AlIn3Te4 in I422 by PET-OMat-S (machine-learned potential) -> volume of the unit cell 514.5 Å³, number of formula units Z 2
monoclinic ScB7N8 in Cm by r2SCAN+D3(BJ) -> unit cell volume 299.3 Å³, number of formula units Z 2
stannite Cu2CdSnSe4 by HSEsol -> unit cell volume 382.5 Å³, number of atoms in the cell 16
hexagonal Ti2MoB6 in P6/mmm by DFT-r2SCAN -> unit-cell volume 76.77 Å³, number of atoms in the cell 9
triclinic CuAuCdGeS3Te in P1 by DFT-PBEsol -> unit-cell volume 178.9 Å³, number of atoms in the cell 8
RbTi5O4Te2 in P4/mmm by DFT-PBEsol -> unit cell volume 205.8 Å³, number of atoms in the cell 12, volume per atom 17.15 Å³
cubic Nb3Rh in Pm-3n by MS1 -> cell volume 135.1 Å³, number of atoms in the cell 8
CsCl-type LaCd in Pm-3m by DFT-r2SCAN -> unit-cell volume (Z = 1) 60.66 Å³
Ag2ScAsSe4 in Imma by PET-MAD-S 1.6 (machine-learned potential) -> cell volume V (Z = 4) 698.4 Å³
hexagonal LaPt4Ag in P-6m2 by DFT-r2SCAN -> volume of the unit cell 114.1 Å³, number of formula units Z 1, volume per atom 19.02 Å³
trigonal Pt3AgAu2 in P-3m1 by DFT-r2SCAN -> cell volume V 97.26 Å³, number of atoms in the cell 6
CuAu-ordered Ga2PAs in P-4m2 by DFT-PBEsol -> unit cell volume 85.31 Å³, number of formula units Z 1
tetragonal Co2Ti3Al3 in P4/mmm by DFT-HSE06 -> volume of the conventional unit cell 111.3 Å³, number of atoms in the cell 8
monoclinic W2MoGeSi5 in Cm by DFT-r2SCAN -> cell volume (Z = 2) 246.4 Å³
monoclinic AgAu6In2 in C2/m by DFT-r2SCAN -> conventional cell volume (18 atoms) 329.1 Å³
RhAsSe in P213 by DFT-PBEsol -> unit cell volume 208.1 Å³, number of formula units Z 4